{"compound": "L10 FePt", "space_group": "P4/mmm", "method": "r2SCAN", "conventional cell volume [Å³]": 27.81, "number of formula units Z": 1}
{"compound": "KFe2As2", "space_group": "I4/mmm", "method": "SevenNet-l3i5 (machine-learned potential)", "unit cell volume [Å³]": 200.4, "number of atoms in the cell": 10, "volume per atom [Å³]": 20.04}